Simulation summary

Cs2NaRuCl6 (space group P-3m1) was studied in r2SCAN+rVV10 shifted to the HSE06 gap, where its computed onset energy in excess of the band gap E_g equals 0.03 eV, its energy at which direct absorption first reaches 10 per micrometre equals 4.34 eV, its absorption coefficient at 589 nm from direct transitions equals 0.00 per μm and its limiting efficiency of a 0.5-micrometre-thick solar cell based on the direct absorption spectrum equals 8.2 %.

Within r2SCAN+rVV10 shifted to the HSE06 gap, K2CeBiSe4 (space group P2/m) is found to have a computed onset energy in excess of the band gap E_g of 1.62 eV, an energy at which direct absorption first reaches 10 per micrometre of 4.53 eV, an absorption coefficient at 589 nm from direct transitions of 0.00 per μm and a limiting efficiency of a 0.5-micrometre-thick solar cell based on the direct absorption spectrum of 3.9 %.

Cu2FeGaO4 (space group P-3m1) was studied in r2SCAN+U shifted to the HSE06 gap, where its computed onset energy in excess of the band gap E_g equals 0.14 eV, its energy at which direct absorption first reaches 10 per micrometre equals 2.13 eV, its absorption coefficient at 589 nm from direct transitions equals 6.9 per μm and its limiting efficiency of a 0.5-micrometre-thick solar cell based on the direct absorption spectrum equals 21.5 %.

Li2CeSe3 (space group C2/m) was studied in r2SCAN shifted to the HSE06 gap, where its computed onset energy in excess of the band gap E_g equals 0.16 eV, its energy at which direct absorption first reaches 10 per micrometre equals 2.09 eV, its absorption coefficient at 589 nm from direct transitions equals 12 per μm and its limiting efficiency of a 0.5-micrometre-thick solar cell based on the direct absorption spectrum equals 21.4 %.

Tl2SrCeS4 (space group P2/m) was studied in r2SCAN+rVV10 shifted to the HSE06 gap, where its computed onset energy in excess of the band gap E_g equals 0.77 eV, its energy at which direct absorption first reaches 10 per micrometre equals 2.41 eV, its absorption coefficient at 589 nm from direct transitions equals 3.3 per μm and its limiting efficiency of a 0.5-micrometre-thick solar cell based on the direct absorption spectrum equals 13.4 %.

Ag2MnSiSe4 (space group I-42m) was studied in r2SCAN+rVV10 shifted to the HSE06 gap, where its computed onset energy in excess of the band gap E_g equals 0.05 eV, its energy at which direct absorption first reaches 10 per micrometre equals 2.89 eV, its absorption coefficient at 589 nm from direct transitions equals 3.3 per μm and its limiting efficiency of a 0.5-micrometre-thick solar cell based on the direct absorption spectrum equals 23.6 %.

Within r2SCAN shifted to the HSE06 gap, RhSbS (space group Pmn21) is found to have a computed onset energy in excess of the band gap E_g of 0.98 eV, an energy at which direct absorption first reaches 10 per micrometre of 1.98 eV, an absorption coefficient at 589 nm from direct transitions of 16 per μm and a limiting efficiency of a 0.5-micrometre-thick solar cell based on the direct absorption spectrum of 7.1 %.

Within r2SCAN+rVV10 shifted to the HSE06 gap, Tl4Ce3YS8 (space group R-3m) is found to have a computed onset energy in excess of the band gap E_g of 0.14 eV, an energy at which direct absorption first reaches 10 per micrometre of 4.77 eV, an absorption coefficient at 589 nm from direct transitions of 0.00 per μm and a limiting efficiency of a 0.5-micrometre-thick solar cell based on the direct absorption spectrum of 10.1 %.

Ag2SeO4 (space group I-42m) was studied in r2SCAN shifted to the HSE06 gap, where its computed onset energy in excess of the band gap E_g equals 1.36 eV, its energy at which direct absorption first reaches 10 per micrometre equals 4.52 eV, its absorption coefficient at 589 nm from direct transitions equals 0.00 per μm and its limiting efficiency of a 0.5-micrometre-thick solar cell based on the direct absorption spectrum equals 2.5 %.

Within r2SCAN+rVV10 shifted to the HSE06 gap, BaSn4Te5 (space group Immm) is found to have a computed onset energy in excess of the band gap E_g of 0.09 eV, an energy at which direct absorption first reaches 10 per micrometre of 1.30 eV, an absorption coefficient at 589 nm from direct transitions of 88 per μm and a limiting efficiency of a 0.5-micrometre-thick solar cell based on the direct absorption spectrum of 23.6 %.

KTl2BSe3 (space group P21/m) was studied in r2SCAN+rVV10 shifted to the HSE06 gap, where its computed onset energy in excess of the band gap E_g equals 0.53 eV, its energy at which direct absorption first reaches 10 per micrometre equals 2.64 eV, its absorption coefficient at 589 nm from direct transitions equals 1.5 per μm and its limiting efficiency of a 0.5-micrometre-thick solar cell based on the direct absorption spectrum equals 15.9 %.

Sr3AsN (space group C2/m) was studied in r2SCAN+rVV10 shifted to the HSE06 gap, where its computed onset energy in excess of the band gap E_g equals 0.33 eV, its energy at which direct absorption first reaches 10 per micrometre equals 2.26 eV, its absorption coefficient at 589 nm from direct transitions equals 6.7 per μm and its limiting efficiency of a 0.5-micrometre-thick solar cell based on the direct absorption spectrum equals 24.2 %.

Dy5V2O12 (space group P-1) was studied in r2SCAN+U shifted to the HSE06 gap (remark: 4f levels left out), where its computed onset energy in excess of the band gap E_g equals 0.00 eV, its energy at which direct absorption first reaches 10 per micrometre equals 1.77 eV, its absorption coefficient at 589 nm from direct transitions equals 0.090 per μm and its limiting efficiency of a 0.5-micrometre-thick solar cell based on the direct absorption spectrum equals 11.7 %.

Ba2MgPuS5 (space group Cmc21) was studied in r2SCAN+rVV10 shifted to the HSE06 gap, where its computed onset energy in excess of the band gap E_g equals 0.07 eV, its energy at which direct absorption first reaches 10 per micrometre equals 2.64 eV, its absorption coefficient at 589 nm from direct transitions equals 8.5 per μm and its limiting efficiency of a 0.5-micrometre-thick solar cell based on the direct absorption spectrum equals 27.7 %.

Within r2SCAN+rVV10 shifted to the HSE06 gap, TlGeI3 (space group Pnma) is found to have a computed onset energy in excess of the band gap E_g of 0.18 eV, an energy at which direct absorption first reaches 10 per micrometre of 3.05 eV, an absorption coefficient at 589 nm from direct transitions of 0.00 per μm and a limiting efficiency of a 0.5-micrometre-thick solar cell based on the direct absorption spectrum of 9.0 %.

K3P11 (space group Pbcn) was studied in r2SCAN+rVV10 shifted to the HSE06 gap, where its computed onset energy in excess of the band gap E_g equals 0.21 eV, its energy at which direct absorption first reaches 10 per micrometre equals 3.36 eV, its absorption coefficient at 589 nm from direct transitions equals 0.00 per μm and its limiting efficiency of a 0.5-micrometre-thick solar cell based on the direct absorption spectrum equals 7.3 %.

Within r2SCAN shifted to the HSE06 gap, Li2LaNpO2Se2 (space group P4mm) is found to have a computed onset energy in excess of the band gap E_g of 0.26 eV, an energy at which direct absorption first reaches 10 per micrometre of 3.07 eV, an absorption coefficient at 589 nm from direct transitions of 0.00 per μm and a limiting efficiency of a 0.5-micrometre-thick solar cell based on the direct absorption spectrum of 11.7 %.

Within r2SCAN shifted to the HSE06 gap, Cs2RbHg3F12 (space group C2) is found to have a computed onset energy in excess of the band gap E_g of 0.06 eV, an energy at which direct absorption first reaches 10 per micrometre of 1.34 eV and a limiting efficiency of a 0.5-micrometre-thick solar cell based on the direct absorption spectrum of 31.1 %.

Within r2SCAN+rVV10 shifted to the HSE06 gap, hexagonal Na3Bi (space group P63/mmc) is found to have a computed onset energy in excess of the band gap E_g of 0.17 eV, an energy at which direct absorption first reaches 10 per micrometre of 1.88 eV, an absorption coefficient at 589 nm from direct transitions of 26 per μm and a limiting efficiency of a 0.5-micrometre-thick solar cell based on the direct absorption spectrum of 3.0 %.

Within r2SCAN+U shifted to the HSE06 gap, LiPbUCl6 (space group P-31c) is found to have a computed onset energy in excess of the band gap E_g of 0.05 eV, an energy at which direct absorption first reaches 10 per micrometre of 2.84 eV, an absorption coefficient at 589 nm from direct transitions of 0.00 per μm and a limiting efficiency of a 0.5-micrometre-thick solar cell based on the direct absorption spectrum of 9.7 %.

Within r2SCAN+rVV10 shifted to the HSE06 gap, TlScI4 (space group C2/m) is found to have a computed onset energy in excess of the band gap E_g of 0.56 eV, an energy at which direct absorption first reaches 10 per micrometre of 3.06 eV, an absorption coefficient at 589 nm from direct transitions of 0.041 per μm and a limiting efficiency of a 0.5-micrometre-thick solar cell based on the direct absorption spectrum of 10.3 %.

BeCdSn2As4 (space group I-4) was studied in r2SCAN+rVV10 shifted to the HSE06 gap, where its computed onset energy in excess of the band gap E_g equals 0.09 eV, its energy at which direct absorption first reaches 10 per micrometre equals 1.92 eV, its absorption coefficient at 589 nm from direct transitions equals 21 per μm and its limiting efficiency of a 0.5-micrometre-thick solar cell based on the direct absorption spectrum equals 24.9 %.

Within r2SCAN shifted to the HSE06 gap, YAgSe2 (space group P212121) is found to have a computed onset energy in excess of the band gap E_g of 0.64 eV, an energy at which direct absorption first reaches 10 per micrometre of 3.01 eV, an absorption coefficient at 589 nm from direct transitions of 0.033 per μm and a limiting efficiency of a 0.5-micrometre-thick solar cell based on the direct absorption spectrum of 9.1 %.

SrAu2SnSe4 (space group I222) was studied in r2SCAN+rVV10 shifted to the HSE06 gap, where its computed onset energy in excess of the band gap E_g equals 0.85 eV, its energy at which direct absorption first reaches 10 per micrometre equals 2.47 eV, its absorption coefficient at 589 nm from direct transitions equals 0.74 per μm and its limiting efficiency of a 0.5-micrometre-thick solar cell based on the direct absorption spectrum equals 13.2 %.

Within r2SCAN shifted to the HSE06 gap, Y4CrOS6 (space group Pmn21) is found to have a computed onset energy in excess of the band gap E_g of 0.21 eV, an energy at which direct absorption first reaches 10 per micrometre of 3.65 eV, an absorption coefficient at 589 nm from direct transitions of 0.00 per μm and a limiting efficiency of a 0.5-micrometre-thick solar cell based on the direct absorption spectrum of 8.0 %.

Within r2SCAN+U shifted to the HSE06 gap, La3MnO6 (space group Cmc21) is found to have a computed onset energy in excess of the band gap E_g of 0.03 eV, an energy at which direct absorption first reaches 10 per micrometre of 4.42 eV, an absorption coefficient at 589 nm from direct transitions of 0.00 per μm and a limiting efficiency of a 0.5-micrometre-thick solar cell based on the direct absorption spectrum of 15.3 %.

Within r2SCAN shifted to the HSE06 gap, In2SnMoO8 (space group Cmmm) is found to have a computed onset energy in excess of the band gap E_g of 0.81 eV, an energy at which direct absorption first reaches 10 per micrometre of 3.64 eV, an absorption coefficient at 589 nm from direct transitions of 0.00 per μm and a limiting efficiency of a 0.5-micrometre-thick solar cell based on the direct absorption spectrum of 3.1 %.

Within r2SCAN+U shifted to the HSE06 gap, Ba3Mn2NbO9 (space group C2/m) is found to have a computed onset energy in excess of the band gap E_g of 0.08 eV, an energy at which direct absorption first reaches 10 per micrometre of 1.91 eV and a limiting efficiency of a 0.5-micrometre-thick solar cell based on the direct absorption spectrum of 25.3 %.

Within r2SCAN shifted to the HSE06 gap, BaTiNiAs2 (space group I-4m2) is found to have a computed onset energy in excess of the band gap E_g of 0.04 eV, an energy at which direct absorption first reaches 10 per micrometre of 0.81 eV, an absorption coefficient at 589 nm from direct transitions of 35 per μm and a limiting efficiency of a 0.5-micrometre-thick solar cell based on the direct absorption spectrum of 8.8 %.

EuSeO3 (space group Pnma) was studied in r2SCAN shifted to the HSE06 gap, where its computed onset energy in excess of the band gap E_g equals 0.02 eV, its energy at which direct absorption first reaches 10 per micrometre equals 1.80 eV, its absorption coefficient at 589 nm from direct transitions equals 37 per μm and its limiting efficiency of a 0.5-micrometre-thick solar cell based on the direct absorption spectrum equals 27.0 %.

Within r2SCAN shifted to the HSE06 gap, Ag2RuF6 (space group P42/mnm) is found to have a computed onset energy in excess of the band gap E_g of 0.88 eV, an energy at which direct absorption first reaches 10 per micrometre of 3.19 eV, an absorption coefficient at 589 nm from direct transitions of 0.00 per μm and a limiting efficiency of a 0.5-micrometre-thick solar cell based on the direct absorption spectrum of 4.3 %.

Within r2SCAN shifted to the HSE06 gap, AgAlSeS (space group I212121) is found to have a computed onset energy in excess of the band gap E_g of 0.20 eV, an energy at which direct absorption first reaches 10 per micrometre of 4.12 eV, an absorption coefficient at 589 nm from direct transitions of 0.00 per μm and a limiting efficiency of a 0.5-micrometre-thick solar cell based on the direct absorption spectrum of 5.9 %.